DFT results

B12 Sn1 Sr1 in Fm$\bar{3}$m was studied in r2SCAN+SOC, where its energy separation of the spin-split valence bands equals 0.00 meV, its linear spin-splitting coefficient for holes equals 0.00 eV Å, its spin-orbit-induced spin splitting in the conduction band equals 0.00 meV and its k-linear conduction-band spin-splitting coefficient equals 0.00 eV Å.

Within r2SCAN+SOC, Ag2Ga2GeO6 in C2/m is found to have an energy separation of the spin-split valence bands of 0.00 meV, a linear spin-splitting coefficient for holes of 0.00 eV Å, a spin-orbit-induced spin splitting in the conduction band of 0.00 meV and a k-linear conduction-band spin-splitting coefficient of 0.00 eV Å.

C$_{10}$H$_{14}$B$_2$CdCl$_4$N$_2$O$_4$ in P$\bar{1}$ was studied in r2SCAN+SOC, where its energy separation of the spin-split valence bands equals 0.00 meV, its linear spin-splitting coefficient for holes equals 0.00 eV Å, its spin-orbit-induced spin splitting in the conduction band equals 0.00 meV and its k-linear conduction-band spin-splitting coefficient equals 0.00 eV Å.

Within r2SCAN+SOC, Na2 O6 Ti1 W1 in P4mm is found to have an energy separation of the spin-split valence bands of 0.00 meV and a spin-orbit-induced spin splitting in the conduction band of 0.00 meV.

Within r2SCAN+SOC, C8H6N2O in P21/c is found to have an energy separation of the spin-split valence bands of 0.00 meV, a linear spin-splitting coefficient for holes of 0.00 eV Å, a spin-orbit-induced spin splitting in the conduction band of 0.00 meV and a k-linear conduction-band spin-splitting coefficient of 0.00 eV Å.

F2 Na5 O4 V1 in Amm2 was studied in r2SCAN+SOC, where its energy separation of the spin-split valence bands equals 0.00 meV and its spin-orbit-induced spin splitting in the conduction band equals 0.00 meV.

LaF3 in P63/mmc was studied in r2SCAN+SOC, where its energy separation of the spin-split valence bands equals 0.00 meV, its linear spin-splitting coefficient for holes equals 0.00 eV Å, its spin-orbit-induced spin splitting in the conduction band equals 0.00 meV and its k-linear conduction-band spin-splitting coefficient equals 0.00 eV Å.

Ba4AsNI2 in P2/m was studied in r2SCAN+SOC, where its energy separation of the spin-split valence bands equals 0.00 meV, its linear spin-splitting coefficient for holes equals 0.00 eV Å, its spin-orbit-induced spin splitting in the conduction band equals 0.00 meV and its k-linear conduction-band spin-splitting coefficient equals 0.00 eV Å.

S4 Si1 Tl4 in Cc was studied in r2SCAN+SOC, where its energy separation of the spin-split valence bands equals 10 meV, its linear spin-splitting coefficient for holes equals 0.11 eV Å and its spin-orbit-induced spin splitting in the conduction band equals 77 meV.

imiterite (Ag2HgS2) in P21/c was studied in r2SCAN+SOC, where its energy separation of the spin-split valence bands equals 0.00 meV, its linear spin-splitting coefficient for holes equals 0.00 eV Å, its spin-orbit-induced spin splitting in the conduction band equals 0.00 meV and its k-linear conduction-band spin-splitting coefficient equals 0.00 eV Å.

Al1 In3 Na4 S8 in R$\bar{3}$m was studied in r2SCAN+SOC, where its energy separation of the spin-split valence bands equals 0.00 meV, its linear spin-splitting coefficient for holes equals 0.00 eV Å, its spin-orbit-induced spin splitting in the conduction band equals 0.00 meV and its k-linear conduction-band spin-splitting coefficient equals 0.00 eV Å.

BiIn2AlS6 in C2/c was studied in r2SCAN+SOC, where its energy separation of the spin-split valence bands equals 0.00 meV, its linear spin-splitting coefficient for holes equals 0.00 eV Å, its spin-orbit-induced spin splitting in the conduction band equals 0.00 meV and its k-linear conduction-band spin-splitting coefficient equals 0.00 eV Å.

Within r2SCAN+SOC, Ba2 Ir1 Nb1 O6 in Fm$\bar{3}$m is found to have an energy separation of the spin-split valence bands of 0.00 meV, a linear spin-splitting coefficient for holes of 0.00 eV Å, a spin-orbit-induced spin splitting in the conduction band of 0.00 meV and a k-linear conduction-band spin-splitting coefficient of 0.00 eV Å.

Within r2SCAN+SOC, C$_{10}$H$_{12}$CdO$_8$ in C2/c is found to have an energy separation of the spin-split valence bands of 0.00 meV, a linear spin-splitting coefficient for holes of 0.00 eV Å, a spin-orbit-induced spin splitting in the conduction band of 0.00 meV and a k-linear conduction-band spin-splitting coefficient of 0.00 eV Å.

Within r2SCAN+SOC, Rb3NaTh3S8 in R-3m is found to have an energy separation of the spin-split valence bands of 0.00 meV, a linear spin-splitting coefficient for holes of 0.00 eV Å, a spin-orbit-induced spin splitting in the conduction band of 0.00 meV and a k-linear conduction-band spin-splitting coefficient of 0.00 eV Å.

tribarium tungstate in P$\bar{1}$ was studied in r2SCAN+SOC, where its energy separation of the spin-split valence bands equals 0.00 meV, its linear spin-splitting coefficient for holes equals 0.00 eV Å, its spin-orbit-induced spin splitting in the conduction band equals 0.00 meV and its k-linear conduction-band spin-splitting coefficient equals 0.00 eV Å.